Simulation summary

Au<sub>2</sub>PtSc<sub>3</sub> in P4/mmm by MACE-MPA-0 (machine-learned potential) -> conventional cell volume 114.6 Å³, number of atoms in the cell 6
PNO in P3<sub>2</sub> by r2SCAN+D4 -> conventional cell volume 99.10 Å³, number of formula units Z 3, volume per atom 11.01 Å³
Al<sub>4</sub>Cu<sub>3</sub>Pt in Im-3m by hybrid DFT (HSE06) -> conventional cell volume 216.0 Å³, number of atoms in the cell 16
Re<sub>4</sub>Ge<sub>7</sub> in P-4c2 by DFT (r2SCAN) -> conventional cell volume (Z = 4) 670.6 Å³, volume per atom 15.24 Å³
3R-CaGe<sub>2</sub> by DFT (LDA) -> conventional cell volume (hexagonal axes, Z = 3) 205.5 Å³, volume per atom 22.83 Å³
ZrCl<sub>2</sub> in C2/m by r2SCAN+D4 -> conventional cell volume (Z = 6) 403.6 Å³
Ruddlesden-Popper SnSr<sub>2</sub>O<sub>4</sub> in I4/mmm by rigid-ion Morse (force field) -> conventional cell volume 210.4 Å³, number of formula units Z 2
Pd5IrGeSi2 in Amm2 by BLYP -> conventional cell volume (Z = 2) 290.4 Å³
MgTe in P4<sub>2</sub>/mnm by DFT (r2SCAN) -> conventional cell volume 281.2 Å³, number of formula units Z 4, volume per atom 35.15 Å³
CuCo<sub>2</sub>Ta<sub>3</sub> in P4/mmm by DFT (PBEsol) -> conventional cell volume (6 atoms) 83.70 Å³, volume per atom 13.95 Å³
BaSnO3 in R-3 by DFT (LDA) -> conventional cell volume (hexagonal axes, 30 atoms) 473.9 Å³, volume per atom 15.80 Å³
Ca6HfS8 in Fm-3m by optB88-vdW -> conventional cell volume (60 atoms) 1437 Å³
Al<sub>4</sub>NiCoLi in P4/mmm by DFT (r2SCAN) -> conventional cell volume 94.43 Å³, number of formula units Z 1
InGaO<sub>3</sub> in R-3c by DFT (r2SCAN) -> conventional cell volume (hexagonal axes) 321.7 Å³, number of formula units Z 6
Si<sub>2</sub>OS<sub>3</sub> in P-4n2 by DFT (r2SCAN) -> conventional cell volume 541.0 Å³, number of atoms in the cell 24, volume per atom 22.54 Å³
AlGa<sub>5</sub>N<sub>6</sub> in Cm by DFT (PBEsol) -> conventional cell volume 269.0 Å³, number of formula units Z 2
Pt<sub>2</sub>MoSe<sub>4</sub>Te<sub>2</sub> in P-3m1 by r2SCAN+rVV10 -> conventional cell volume (9 atoms) 204.2 Å³
Al<sub>3</sub>YSe<sub>6</sub> in C2/c by r2SCAN+rVV10 -> conventional cell volume 2012 Å³, number of atoms in the cell 80
Cr9CoIr2 in Immm by DFT (r2SCAN) (remark: doubtful: it relaxed to a cell whose proportions differ from the given one's by over 8%) -> conventional cell volume (24 atoms) 317.5 Å³
SnCu<sub>5</sub> in P2/m by DFT (r2SCAN) -> conventional cell volume 78.87 Å³, number of formula units Z 1
CdRhH<sub>3</sub> in Pm-3m by DFT (r2SCAN) -> conventional cell volume 44.30 Å³, number of atoms in the cell 5
GaTa<sub>2</sub>Ge in P6<sub>3</sub>/mmc by DFT (PBEsol) -> conventional cell volume 140.6 Å³, number of atoms in the cell 8
VInPb<sub>2</sub>O<sub>6</sub> in P4/mmm by PET-MAD-S 1.6 (machine-learned potential) -> conventional cell volume 130.3 Å³, number of formula units Z 1, volume per atom 13.03 Å³
Ti<sub>8</sub>O<sub>13</sub> in R-3 by r2SCAN+U+rVV10 -> conventional cell volume (hexagonal axes) 752.8 Å³, number of formula units Z 3, volume per atom 11.95 Å³
Gd3Ga5O12 in Ia-3d by DFT (PBEsol) -> conventional cell volume 1883 Å³, number of atoms in the cell 160
Nb<sub>2</sub>Hf<sub>3</sub>Ti<sub>2</sub>C<sub>7</sub> in Imm2 by MACE-MPA-0 (machine-learned potential) -> conventional cell volume (28 atoms) 324.9 Å³
In<sub>2</sub>Ag<sub>2</sub>Si in Cm by DFT (PBEsol) -> conventional cell volume (Z = 2) 195.5 Å³, volume per atom 19.55 Å³
Cu<sub>3</sub>Ag<sub>3</sub>Cs<sub>2</sub>Ge<sub>8</sub>Si<sub>6</sub>S<sub>24</sub> in P2 by r2SCAN+rVV10 -> conventional cell volume (Z = 1) 998.7 Å³
TaWGe2Si2 in C2/m by PET-MAD-S 1.6 (machine-learned potential) -> conventional cell volume 176.1 Å³, number of formula units Z 2
Zn<sub>4</sub>AuNi<sub>3</sub>Sr<sub>2</sub> in Amm2 by MACE-MPA-0 (machine-learned potential) -> conventional cell volume (20 atoms) 383.4 Å³
HfZrBa<sub>2</sub>O<sub>6</sub> in P4/mmm by DFT (PBEsol) -> conventional cell volume 144.4 Å³, number of formula units Z 1
Zn2Al3InSi2N8 in C2 by hybrid DFT (HSE06) -> conventional cell volume 348.2 Å³, number of atoms in the cell 32